Compound  Symmetry  Method  IPA birefringence Δn(0) in the static limit  n(0) (IPA)  expt.
Al2O3  Pbcn  r2SCAN with independent particles and HSE06's gap, at long wavelengths  0.003  1.74  Al2O3 (corundum, R-3c): size of the birefringence = 0.008 (ruby and sapphire varieties); Al2O3 (phase not stated): refractive index = 1.76 (mean index)